DFT results

| Crystal | Symmetry | Theory | Remark | Result |
|---|---|---|---|---|
| Hf2CoGa | P21/m | r2SCAN | - | total magnetic moment per formula unit 0.00 μB |
| Zr$_9$C$_4$O$_2$ | No. 12 | r2SCAN | - | total spin moment 0.00 μB/formula unit |
| AcNpN$_2$F | No. 129 | r2SCAN | - | magnetic moment 2.91 μB per formula unit |
| KMnPuSe3 | Cmcm | r2SCAN+rVV10 | - | total spin moment 0.00 μB/formula unit |
| Ni$_7$Li$_3$ | No. 12 | BEEF-vdW | another spin order may be lower | net magnetisation per formula unit 3.23 μB |
| Rb$_5$RhSeO$_2$ | No. 123 | HSE06 | another spin order may be lower | total spin moment per formula unit 2.00 μB |
| LaMn$_3$Ni$_2$ | No. 191 | r2SCAN | the magnetic order is undecided | net magnetic moment 0.00 μB/formula unit |
| Li$_2$InAl | No. 216 | r2SCAN | - | net magnetic moment 0.00 μB/formula unit |